First-principles data

Calculations on WC-type zirconium monosulfide (-1% biaxial strain in the (10-10) plane) with DFT-LDA yield a frequency of the lowest Γ-point optical mode (negative values denote imaginary frequencies) of 333.2 1/cm.
With r2SCAN meta-GGA, we obtain for CoAu₃ [P4/mmm] (remark: not the ground state) a frequency of the lowest Γ-point optical mode (negative values denote imaginary frequencies) of 54.69 1/cm.
Calculations on TaVSi₂As₂ [P4mm] with PET-OMat-S (machine-learned potential) yield a frequency of the lowest Γ-point optical mode (negative values denote imaginary frequencies) of 122.5 1/cm.
Calculations on CeSnO4 [P4/mmm] with r2SCAN meta-GGA yield a frequency of the lowest Γ-point optical mode (negative values denote imaginary frequencies) of -236.8 1/cm.
Calculations on Ti2Rh [Fd-3m] with DFT (PBEsol) yield a frequency of the lowest Γ-point optical mode (negative values denote imaginary frequencies) of -142.1 1/cm.
Calculations on IrNi₅ [Cmmm] (-1.5% biaxial strain in the (010) plane) with SevenNet-l3i5 (machine-learned potential) yield a frequency of the lowest Γ-point optical mode (negative values denote imaginary frequencies) of 131.2 1/cm.
With vdW-DF, we obtain for chalcopyrite zinc silicon phosphide a frequency of the lowest Γ-point optical mode (negative values denote imaginary frequencies) of 111.7 1/cm.
Calculations on Hf₂ZnN [R3̄m] (+1.2% biaxial strain in the (0001) plane) with DFT (PBEsol) yield a frequency of the lowest Γ-point optical mode (negative values denote imaginary frequencies) of 114.9 1/cm.